| formula | space group | theory | result |
|---|---|---|---|
| InGaTe2I2 | No. 1 | DFT (LDA) | unit cell volume 210.5 Å³; number of formula units Z 1; volume per atom 35.09 Å³ |
| ScInAl2O6 | No. 146 | SevenNet-0 (machine-learned potential) | conventional cell volume (hexagonal axes, Z = 3) 309.5 Å³ |
| In3GaSbAs3 | No. 38 | DFT-PBEsol | volume of the unit cell (16 atoms) 452.5 Å³ |
| YSc2Ni3 | No. 123 | PET-OMat-S (machine-learned potential) | cell volume V (6 atoms) 101.6 Å³ |
| Cd2ZnI6 | No. 164 | PBE+D3(BJ) | cell volume 308.0 Å³; number of atoms in the cell 9; volume per atom 34.22 Å³ |
| ZrCoGe2Si2 | No. 160 | DFT-PBE | volume of the conventional unit cell (hexagonal axes) 298.7 Å³; number of formula units Z 3 |
| Cr3Ga | No. 223 | DFT-PBE | unit-cell volume (8 atoms) 96.80 Å³ |
| Pb2GaNbO6 | No. 38 | DFT-PBEsol | cell volume (Z = 2) 254.1 Å³ |
| In3GaAlN5 | No. 160 | DFT-PBE | volume of the conventional unit cell (hexagonal axes) 423.0 Å³; number of formula units Z 3; volume per atom 14.10 Å³ |
| CuMn3O4 | No. 12 | r2SCAN+U | cell volume 184.8 Å³; number of atoms in the cell 16 |
| Zr2CoNiSi2 | No. 12 | DFT-PBEsol | cell volume V 173.5 Å³; number of formula units Z 2 |
| Sr4CaO5 | No. 87 | DFT-r2SCAN | unit cell volume (20 atoms) 329.8 Å³ |
| rock-salt gallium(III) arsenide | - | DFT-PBE | unit cell volume (8 atoms) 158.0 Å³ |
| LiRaCl3 | No. 167 | DFT-PBEsol | unit-cell volume (hexagonal axes, Z = 6) 700.8 Å³; volume per atom 23.36 Å³ |
| YbZnPb | No. 186 | DFT-r2SCAN | unit cell volume 144.3 Å³; number of atoms in the cell 6 |
| α-germanium | - | DFT-r2SCAN | volume of the unit cell 182.6 Å³; number of atoms in the cell 8 |
| LuRhGe2 | No. 71 | r2SCAN+rVV10 | unit cell volume 576.6 Å³; number of formula units Z 8; volume per atom 18.02 Å³ |
| Ag2Ta6N5 | No. 164 | DFT (LDA) | cell volume V 154.2 Å³; number of atoms in the cell 13; volume per atom 11.86 Å³ |
| CoIrSi2 | No. 4 | MACE-MPA-0 (machine-learned potential) | volume of the conventional unit cell (8 atoms) 96.91 Å³ |
| Hf2Sn2S5Se2Te | No. 1 | PET-MAD-S 1.6 (machine-learned potential) | unit cell volume 302.9 Å³; number of formula units Z 1 |
| TiAg5 | No. 123 | PET-OMat-S (machine-learned potential) | conventional cell volume 106.3 Å³; number of atoms in the cell 6 |
| LaRhZn2 | No. 59 | DFT-r2SCAN | cell volume (8 atoms) 155.0 Å³ |
| Ti12AlCd3P2 | No. 174 | DFT-PBEsol | unit cell volume 298.7 Å³; number of atoms in the cell 18 |
| lead monoxide (PbO) | No. 87 | rVV10 | conventional cell volume 371.0 Å³; number of atoms in the cell 16 |